[PET-OMat-S (machine-learned potential)] triclinic CGe4PbSi4 (space group P1, No. 1): unit cell volume (10 atoms) = 208.2 Å³, volume per atom = 20.82 Å³
[DFT (r2SCAN)] GdFeB4 (space group Pbam): unit cell volume = 234.2 Å³, number of formula units Z = 4
[PET-MAD-S 1.6+D3(BJ) (machine-learned potential)] triclinic Al10BGaN12 (space group P1, No. 1): volume of the conventional unit cell (Z = 1) = 239.4 Å³
[r2SCAN+rVV10] monoclinic CmSI (space group P21/c, No. 14): conventional cell volume = 352.0 Å³, number of atoms in the cell = 12
[r2SCAN+rVV10] Co2SbSe (space group P-6m2): unit-cell volume = 66.48 Å³, number of formula units Z = 1
[hybrid DFT (HSE06)] triclinic AsGa3In3NP4 (space group P1, No. 1): volume of the conventional unit cell = 256.9 Å³, number of atoms in the cell = 12
[r2SCAN+SOC] CsCl-type SeTh: unit-cell volume (Z = 1) = 49.20 Å³
[DFT (r2SCAN)] NaCaBO3 (space group Pc): conventional cell volume = 573.1 Å³, number of atoms in the cell = 48
[MACE-MPA-0 (machine-learned potential)] rhombohedral Ba2BiO6Ta: unit-cell volume (hexagonal axes, 30 atoms) = 489.8 Å³
[hybrid DFT (HSE06)] orthorhombic BaO4Zn (space group F222, No. 22): cell volume V (24 atoms) = 340.1 Å³, volume per atom = 14.17 Å³
[DFT (r2SCAN)] anti-CdI2-type Ti2O (space group P-3m1): unit cell volume = 36.30 Å³, number of atoms in the cell = 3, volume per atom = 12.10 Å³
[DFT (r2SCAN)] hexagonal FeLaZn4 (space group P63/mmc, No. 194): cell volume V = 210.4 Å³, number of atoms in the cell = 12
[DFT (r2SCAN)] Ir2Ge3 (space group R-3c): cell volume V (hexagonal axes, Z = 6) = 540.3 Å³
[DFT-PBE] perovskite F3MnRb: unit-cell volume (Z = 1) = 79.40 Å³, volume per atom = 15.88 Å³
[DFT (LDA)] CuAlSeTe (space group I212121): unit cell volume (16 atoms) = 377.1 Å³
[DFT-PBEsol] HgTe (space group P42/mnm): unit cell volume (8 atoms) = 291.9 Å³